Calculated properties

Formula; Symmetry; Functional; Result
LiZnVO4; R3; r²SCAN; "unit-cell volume (hexagonal axes, Z = 18) 1632 Å³; volume per atom 12.95 Å³"
Al₈Sb₅As₃; R3, rhombohedral; PET-OMAD-S+D3(BJ) (machine-learned potential); "cell volume (hexagonal axes) 1118 Å³; number of formula units Z 3"
TiTaC₂; P4/mmm, tetragonal; TPSS; "cell volume V 42.83 Å³; number of formula units Z 1"
Y₂₃Ir₂₀; P-3m1, trigonal; r²SCAN; "cell volume (Z = 1) 906.9 Å³; volume per atom 21.09 Å³"
ordered In₀.₇₅Ga₀.₂₅Te; P3m1, trigonal; PET-OMAD-S+D3(BJ) (machine-learned potential); "volume of the unit cell 252.5 Å³; number of atoms in the cell 8"
Pt2Ni3; C2/m; MEAM (force field); "unit-cell volume 126.1 Å³; number of formula units Z 2; volume per atom 12.61 Å³"
La₃Pd₄; R-3, rhombohedral; r²SCAN; "unit cell volume (hexagonal axes) 987.4 Å³; number of formula units Z 6"
KNiSbBr2Cl4; C2; r2SCAN+rVV10; cell volume (18 atoms) 522.5 Å³
Ta₃Ni₃Si₂B; P-62m, hexagonal; r²SCAN; "unit cell volume 113.2 Å³; number of atoms in the cell 9"
Mg3VN3; Cmcm; r²SCAN; "cell volume V 332.9 Å³; number of atoms in the cell 28"
Sr₂GeO₃; P6₃cm, hexagonal; r²SCAN; volume of the conventional unit cell (Z = 2) 194.3 Å³
ZrTaSi; P-62m, hexagonal; HSE; "unit cell volume 160.4 Å³; number of atoms in the cell 9; volume per atom 17.82 Å³"